| compound | symmetry | method | result |
|---|---|---|---|
| La3PdO6 | R-3 | DFT-r2SCAN | electron effective mass m<sub>n</sub>* (density of states) 21 m0; conduction-band effective DOS at room temperature 2.5e+21 cm⁻³; E(next same-spin CB) − E(lowest CB) 0.00 eV; hole DOS effective mass 30 m0; N<sub>V</sub> (300 K) 4e+21 cm⁻³; splitting between the top valence band and the next same-spin band 0.00 eV |
| cesium yttrium scandium sulfide Cs<sub>2</sub>YScS<sub>4</sub> | P-3m1 | DFT-PBEsol | elastic stiffness constant C<sub>33</sub> 99.40 GPa; elastic stiffness constant C<sub>44</sub> 27.83 GPa; Poisson's ratio (Hill) 0.253; longitudinal sound speed in the polycrystalline material 4.550 km/s; transverse acoustic velocity v<sub>T</sub> in polycrystalline form 2.618 km/s; Debye temperature from elastic constants 290.7 K |